Q: What does r²SCAN+U give for Co2Fe3O24P6Sb in P1?
A: The conventional cell volume is 438.5 Å³ and the number of atoms in the cell is 36.